| formula | symmetry | case | theory | result |
|---|---|---|---|---|
| selenium dioxide | P212121, orthorhombic | at 300 K | r2SCAN+rVV10 | median phonon MFP for thermal transport 11 nm; thermal-conductivity-weighted median phonon group velocity 2.3 km s⁻¹; median lifetime of heat-carrying phonons 4.6 ps |
| Cr2N | P-31m | at 300 K | r²SCAN | median phonon MFP for thermal transport 66 nm; thermal-conductivity-weighted median phonon group velocity 3.8 km s⁻¹; median lifetime of heat-carrying phonons 18 ps |
| GaGeSe3 | P-31m, trigonal | at 300 K | r2SCAN+rVV10 | median phonon MFP for thermal transport 31 nm; thermal-conductivity-weighted median phonon group velocity 2.4 km s⁻¹; median lifetime of heat-carrying phonons 9.6 ps |
| calcium acid pyrophosphate | C2/c, monoclinic | at 300 K | r²SCAN | median phonon MFP for thermal transport 25 nm; thermal-conductivity-weighted median phonon group velocity 3.2 km s⁻¹ |